First-principles data

MnCr2Te4 (Fdd2) / r2SCAN meta-GGA / E above hull 78 meV/atom / E_coh 3.19 eV per atom / DOS at the Fermi level 0.37 per eV per atom / bare linear specific-heat coefficient γb 6.09 mJ/(mol K²) / theoretical density 6.22 g/cm³ / formation energy with SOC -0.429 eV per atom
Ga-substituted Cu3Sn (2 of 10 Sn sites) / r2SCAN meta-GGA / volume change on formation from the elements -9.25 % / formation enthalpy ΔHf -0.0199 eV/atom / decomposition energy (compound minus competing phases) 0.020 eV/atom